Calculated properties

We ran PET-MAD-S 1.6 (machine-learned potential) on Ba6NaCd2In3 in Immm and found that its unit-cell volume is 940.8 Å³, its number of atoms in the cell is 24 and its volume per atom is 39.20 Å³. We ran DFT (r2SCAN) on rock-salt NaBr in Fm-3m and found that its unit cell volume is 210.9 Å³ and its number of atoms in the cell is 8.